Computed values

vacancy-ordered double perovskite Cs2SnCl6 in Fm-3m
functional: PET-OMAD-S (machine-learned potential)
volume of the conventional unit cell: 1108 Å³
number of atoms in the cell: 36
volume per atom: 30.77 Å³

WLiO3 in Pm-3m, No. 221
functional: PBE
unit-cell volume (5 atoms): 58.07 Å³

Cu2EuLiF8 in I422, No. 97
functional: r2SCAN+U
unit-cell volume: 286.8 Å³
number of atoms in the cell: 24

MgLiB15C3N12 in P-3, No. 147
functional: r²SCAN
conventional cell volume (Z = 2): 604.2 Å³
volume per atom: 9.440 Å³

IrNi3Ag6Al2 in P3m1
functional: r2SCAN+rVV10
volume of the unit cell: 175.2 Å³
number of atoms in the cell: 12

MnTi2Sc in Cmcm, No. 63
functional: r²SCAN
conventional cell volume: 297.0 Å³
number of atoms in the cell: 16

MgCu2-type W2Zr
functional: PBE
volume of the conventional unit cell: 448.8 Å³
number of atoms in the cell: 24
volume per atom: 18.70 Å³

W3N in P6322, No. 182
functional: PBEsol
unit cell volume: 104.5 Å³
number of formula units Z: 2
volume per atom: 13.06 Å³

Pt3NiSi4 in P21/m, No. 11
functional: r²SCAN
volume of the unit cell (16 atoms): 229.1 Å³

Ni2MnSc in P4/mmm, No. 123
functional: optPBE-vdW
cell volume (Z = 1): 55.64 Å³

HfAlC2 in P4/mmm
functional: PET-OMat-S (machine-learned potential)
volume of the conventional unit cell: 45.83 Å³
number of formula units Z: 1

ordered Ga0.875Al0.125N in P3m1, No. 156
functional: PET-OMAD-S (machine-learned potential)
cell volume: 180.3 Å³
number of atoms in the cell: 16